Calculations on Na2CdPd2O6 [C2/m] with r²SCAN shifted to the HSE06 gap yield a computed absorption onset energy minus bandgap of 0.10 eV, a lowest photon energy with direct absorption coefficient α_dir ≥ 10 μm⁻¹ of 2.87 eV, an absorption coefficient at 589 nm from direct transitions of 0.00 per μm and a limiting efficiency of a 0.5-micrometre-thick solar cell based on the direct absorption spectrum of 7.6 %.
With r²SCAN+rVV10, we obtain for amorphous In–Ge–Se (14 at.% In, 40 at.% Ge and 46 at.% Se) (remark: a learned potential made the glass; this method failed its lab check; its conductivities tend to be low) an Allen-Feldman thermal conductivity at 600 K of 0.222 W/m-K.
Calculations on the (011) face of Ag2Pd(SO4)2 [P-1] (Ag-terminated, with O beneath, from the bulk band edges) with r2SCAN yield a surface EA of 4.42 eV.
With r²SCAN+U, we obtain for Na2CaMnAl2(PO4)2(OH)2F4 [P-1] a me* (4° from a*) of 0.49 m_0, an electron effective mass me* at 3° to [01−1] of 0.52 m_0 and an electron effective mass me* at 3° to [011] of 0.53 m_0.
Calculations on MgY2Cd [P4mm] with PBEsol yield a wavenumber of the lowest-lying optical phonon at the Brillouin zone centre (negative if imaginary) of 85.25 cm⁻¹, a phonon-limited in-plane resistivity ρab at 300 K of 35.40 μΩ·cm, a phonon-limited electrical resistivity ρc at 300 K of 58.85 μΩ·cm, an e-ph coupling constant of 0.589 and a 300 K electron mean free path of 3.692 nm.
With r2SCAN, we obtain for LiScZrS4 [Imma] a volume per atom of 21.4 Å³/atom.
Calculations on MgMnRu2 [P4/mmm] with r2SCAN yield an average Bader volume of Mg of 5.2 Å³, an average Bader volume of Mn of 9.9 Å³ and an average Bader volume of Ru of 20.7 Å³.
Calculations on HfS2Br2 [C2/m] (+1.5% biaxial strain in the (001) plane) with rev-vdW-DF2 yield an E_strained − E_unstrained of 3.046 meV per atom and a mean in-plane stress σ∥ (positive = tensile) of 1.271 GPa.
Calculations on C12H22CdCl2N4S2 [P-1] with r²SCAN+rVV10 yield an electron effective mass me* at 21° from a of 1.7 m_0, an effective mass of electrons at an angle of 19° to the crystallographic b axis of 3.8 m_0 and an out-of-plane (⊥ ab) electron effective mass m* of 45 m_0.
Calculations on a neutral W vacancy (V_W) in WMoC [P-3m1] (24-atom cell) with HSE06 yield a D(E) averaged from about 0.4 eV below to about 0.4 eV above EF of 0.385 states/eV per atom.
With r²SCAN+rVV10, we obtain for BiMoO4 [C2/c] a magnetization M of 0.15 μB/atom.
Calculations on ZrFe2Si2 [I4/mmm] with r2SCAN yield a Si-site Vzz of 0.74 ×10²¹ V/m² and a quadrupole asymmetry parameter for silicon of 0.00.
Calculations on CsCoF6 [C2/m] with r²SCAN+U yield a magnetic transition temperature (MFA) of 2.5 K and a Weiss temperature of -2.2 K.
With r2SCAN, we obtain for LaPdAl4Ge2 [R-3m] a La-site Vzz of 1.72 ×10²¹ V/m², a quadrupole asymmetry parameter for lanthanum of 0.00, a La NQCC (absolute value) of 8.58 MHz, a highest pure quadrupole resonance frequency of lanthanum of 1.84 MHz, a Pd-site Vzz of -1.77 ×10²¹ V/m² and a quadrupole asymmetry parameter for palladium of 0.00.
Calculations on Li2Ba2PAs [P-6m2] with r²SCAN+D3(BJ) yield a computed energy gap of 1.26 eV.
Calculations on V6MnGe [Pm-3] with r2SCAN yield a stiffness coefficient c11 of 319 GPa, a stiffness coefficient c12 of 89.8 GPa and a stiffness coefficient c44 of 94.1 GPa.
Calculations on Al at the Mg position (Al_Mg) in Li2MgBr4 [Cmmm] with r²SCAN with HSE06 band edges (remark: further charges may be stable) yield a ZPL position for hole capture by a center of charge -1 of 4.25 eV, a reorganisation energy λ for hole capture by a centre of charge -1 of 1.45 eV, a ⟨ħω⟩ (h⁺ capture, initial q = -1) of 17 meV, a Huang–Rhys factor S (lower bound, hole capture, q = -1) of 83.3, a classical NMP hole-capture barrier (initial charge state -1) of 1.35 eV and an Eem (radiative h⁺ capture, initial charge -1) of 2.80 eV.
With HISS, we obtain for K2ScTlI6 [R3] a computed direct gap Eg,dir of 3.813 eV.
Calculations on the (001) surface of Ta2Al [I41/amd] (12.9 Å film) with r2SCAN yield a D(E) averaged from about 0.2 eV below to about 0.2 eV above EF of 0.557 states/eV per atom.
With r²SCAN with spin–orbit coupling, we obtain for holes in LaHO (lanthanum oxyhydride) [P4/nmm] a thermopower S with 1e+18 carriers/cm³ at 600 K of 591 μV K⁻¹, a thermopower S with 1e+19 carriers/cm³ at 600 K of 394 μV K⁻¹ and a thermopower S with 1e+20 carriers/cm³ at 600 K of 206 μV K⁻¹.
Calculations on Sr4HfZr3O12 [P-1] (at 600 K) with r2SCAN yield a lattice thermal conductivity of 2.2 W/m-K, an isotopically pure lattice thermal conductivity of 2.2 W/m-K, a lattice thermal conductivity at a crystallite size of 100 nm of 1.9 W/m-K, a lattice thermal diffusivity of 0.76 mm²/s, a volumetric heat capacity at constant volume of 2.83 MJ/(m³ K) and a mode-heat-capacity-weighted average anharmonic linewidth as a percentage of frequency of 6.9.
Calculations on the Si-Si pair (Si_Al–Si_Al) in rhombohedral lanthanum aluminate [R-3c] with HSE06 (remark: shallow levels aren't counted) yield an only stable charge state of 2 e.
Calculations on NiBi2O6 [P42/mnm] (spins alternating (001) planes) with PBEsol yield a computed energy gap of 0.00 eV.
With HSE06 with spin–orbit coupling, we obtain for holes in layered double perovskite Cs4CdSb2Cl12 a maximum PF/τ at 300 K of 15 ×10¹⁰ W/(m K² s), a maximum PF/τ at 600 K of 20 ×10¹⁰ W/(m K² s) and a maximum PF/τ at 900 K of 23 ×10¹⁰ W/(m K² s).
Calculations on In2Al3PAs4 [I-4m2] (at 2 GPa) with r2SCAN yield a volume per atom of 23.8 Å³/atom.
With r²SCAN+U, we obtain for YCrO3 [Pnma] (at 600 K) a single-grain lattice thermal conductivity κl (a axis, 100 nm grain) of 3.5 W/m-K, a lattice thermal conductivity along the b axis within a single 100 nm grain of 3.6 W/m-K and a lattice thermal conductivity κL of an individual 100 nm crystallite along the c axis of 3.4 W/m-K.
With HSE06, we obtain for K2Ce2MgSe6 [C2/m] a computed smallest direct gap of 2.05 eV, a bandgap calculated with spin–orbit coupling (SOC) of 1.82 eV and a computed smallest direct gap including spin–orbit coupling (SOC) of 1.83 eV.
With DD-PBE0+SOC, we obtain for Mg2Zn3Se3Te2 [R3m] a computed direct gap Eg,dir of 1.516 eV.
Calculations on CuHgTeCl [Pbam] with r²SCAN+rVV10 yield a volume per atom of 26.4 Å³/atom.
Calculations on Sc4Mg5Hf [P4/mmm] with r2SCAN yield a DOS at EF with SOC of 0.91 per eV per atom and a cohesion energy calculated with SO coupling of 3.05 eV/atom.
Calculations on NbVAu [Cm] with r2SCAN yield a 4d-projected local density of states at the Fermi level per eV per niobium atom of 0.85, a 3d-projected local density of states at the Fermi level per eV per vanadium atom of 0.91 and a 5d-projected local density of states at the Fermi level per eV per gold atom of 0.12.
With r2SCAN, we obtain for Y2Pd5Au5 [C2/m] a mean interband ε″ (800–2500 nm) of 32.